{"formula": "C₁₁H₁₁N₃O₆S", "sg": "Cc", "xc": "r2SCAN+rVV10", "cell volume V [Å³]": 1267, "number of formula units Z": 4}
{"formula": "HfSiGe₂O₈", "sg": "Cmmm", "xc": "PET-MAD-S 1.6 (machine-learned potential)", "unit cell volume [Å³]": 232.6, "number of formula units Z": 2}
{"formula": "Ge₄PbC₃", "sg": "P3m1", "xc": "GFN1-xTB (tight binding)", "cell volume [Å³]": 134.9, "number of atoms in the cell": 8, "volume per atom [Å³]": 16.86}
{"formula": "VNbCB", "sg": "P3m1", "xc": "DFT-PBE", "unit cell volume (4 atoms) [Å³]": 42.45}
{"formula": "SrRh₂SiAs", "sg": "I4mm", "xc": "DFT (LDA)", "unit-cell volume [Å³]": 175.2, "number of atoms in the cell": 10, "volume per atom [Å³]": 17.52}
{"formula": "Ba₃Y₂MoO₉ (barium yttrium molybdenum oxide)", "sg": "P3̄m1", "xc": "DFT-PBEsol", "cell volume V (15 atoms) [Å³]": 228.1}
{"formula": "MgLa2HfO6", "sg": "R-3", "xc": "TPSS", "volume of the conventional unit cell (hexagonal axes, 30 atoms) [Å³]": 392.7, "volume per atom [Å³]": 13.09}
{"formula": "Ba2Zr6N9", "sg": "P-31m", "xc": "DFT-PBEsol", "unit cell volume [Å³]": 249.4, "number of formula units Z": 1}
{"formula": "ZnPb₄S₄Se", "sg": "R3m", "xc": "DFT-PBEsol", "cell volume (hexagonal axes) [Å³]": 722.5, "number of atoms in the cell": 30}
{"formula": "AuAl", "sg": "I41/amd", "xc": "DFT-r2SCAN", "unit cell volume (48 atoms) [Å³]": 833.8}
{"formula": "Ca2Mg2Cu15", "sg": "R-3m", "xc": "DFT-r2SCAN", "volume of the unit cell (hexagonal axes, 57 atoms) [Å³]": 807.7}
{"formula": "SrPdAu4", "sg": "P-6m2", "xc": "DFT-r2SCAN", "unit cell volume [Å³]": 124.2, "number of formula units Z": 1}